Calculated properties

We ran ensemble Monte Carlo (on r2SCAN's valleys corrected by HSE06) on AsP (space group P3m1, no. 156) (bands: hse06, direction: fastest, kelvin: 300, field: 100, length: 50) (remark: with couplings borrowed from higher states) and found that its Monte Carlo electron mobility along the field is 790 cm2/V·s.